DFT results

Cs₂MgBrClI₂ (Immm, no. 71); LDA; volume of the conventional unit cell: 491.2 Å³; number of atoms in the cell: 14
H₅NCl₂ (Imm2, no. 44); LDA; unit cell volume (16 atoms): 198.9 Å³; volume per atom: 12.43 Å³